Simulation summary

According to GGA-PBEsol, Pb4Hg2S3Se3 (C2/m) has a unit cell volume (24 atoms) of 604.2 Å³.
According to rev-vdW-DF2, NbW3Se8 (Pmm2) has a unit-cell volume (Z = 1) of 250.2 Å³.
At the GGA-PBEsol level, Ir2TlSn2 (P-3m1) shows a unit cell volume of 99.73 Å³, a number of formula units Z of 1 and a volume per atom of 19.95 Å³.
At the TM level, Be3CdSeTe3 (R3m) shows a unit-cell volume (hexagonal axes, Z = 3) of 560.5 Å³ and a volume per atom of 23.35 Å³.
At the r²SCAN level, Mo3N4 (Pbcn) shows a unit-cell volume (Z = 8) of 607.6 Å³.
According to SevenNet-l3i5 (machine-learned potential), Pb2Ti3O8 (C2/m) has a volume of the unit cell of 369.1 Å³, a number of formula units Z of 2 and a volume per atom of 14.20 Å³.
According to r²SCAN, NbCr3 (Immm) has a unit-cell volume (8 atoms) of 104.4 Å³ and a volume per atom of 13.05 Å³.
At the MACE-MPA-0 (machine-learned potential) level, Mg2La2Sb2O (I4/mmm) shows a volume of the conventional unit cell (14 atoms) of 334.4 Å³.
According to r²SCAN, Hf2CoAl3 (P63/mmc) has a unit cell volume (12 atoms) of 193.3 Å³.
At the r²SCAN level, Ti3ZnN (Pm-3m) shows a volume of the unit cell (Z = 1) of 68.20 Å³.
At the PET-OMat-S (machine-learned potential) level, Cu4NiAgAl6 (I4/mmm) shows a unit cell volume (24 atoms) of 325.1 Å³.
At the r²SCAN level, Sc2SbTe (R-3m) shows a volume of the conventional unit cell (hexagonal axes, 12 atoms) of 306.6 Å³ and a volume per atom of 25.55 Å³.
At the GGA-PBEsol level, caesium tin bromide (P4/mbm) shows a unit cell volume (Z = 2) of 378.3 Å³ and a volume per atom of 37.83 Å³.
According to GGA-PBEsol, Ti2FeIr (Fm-3m) has a volume of the conventional unit cell of 219.0 Å³, a number of atoms in the cell of 16 and a volume per atom of 13.69 Å³.
According to r²SCAN, In4Si (P-1) has a cell volume (Z = 2) of 252.3 Å³.
According to r2SCAN+rVV10, Gd4Zr3O12 (P-1) has a unit-cell volume of 257.8 Å³ and a number of atoms in the cell of 19.
At the BKS (force field) level, orthorhombic tridymite (SiO2) (C2221) shows a cell volume V of 355.4 Å³ and a number of formula units Z of 8.
According to GGA-PBE, hafnium(IV) silicate (P-3m1) has a volume of the unit cell of 271.9 Å³, a number of atoms in the cell of 12 and a volume per atom of 22.66 Å³.
At the PW91 level, In2BAs3 (Imm2) shows a unit cell volume of 286.9 Å³ and a number of atoms in the cell of 12.
At the DFT-LDA level, NaNbS2 (P-6m2) shows a conventional cell volume (4 atoms) of 68.14 Å³.
At the GGA-PBEsol level, Ta4WC4 (I4/m) shows a volume of the unit cell (Z = 2) of 210.7 Å³.
According to r²SCAN, Ca2Ir3Al (P63/mmc) has a cell volume (12 atoms) of 212.9 Å³ and a volume per atom of 17.74 Å³.
At the MACE-MPA-0 (machine-learned potential) level, VNi2Ga (P4/mmm) shows a unit cell volume of 48.71 Å³, a number of formula units Z of 1 and a volume per atom of 12.18 Å³.
According to r²SCAN, LaRhS (P-6m2) has a unit cell volume of 59.61 Å³ and a number of formula units Z of 1.